Calculated properties

When cubic K3Bi is calculated with LDA, the unit cell volume is 581.0 Å³, the number of formula units Z is 4 and the volume per atom is 36.31 Å³.
We ran r2SCAN on BeGeF6 in R-3, No. 148 and found that its unit cell volume (hexagonal axes) is 235.0 Å³ and its number of formula units Z is 3.
We ran r2SCAN+rVV10 on SnGe2Te3 in P-3m1, No. 164 and found that its unit cell volume is 167.1 Å³ and its number of formula units Z is 1.
When ZrSn2O6 in P4_2/mnm, No. 136 is calculated with r2SCAN+rVV10, the unit cell volume is 221.4 Å³ and the number of atoms in the cell is 18.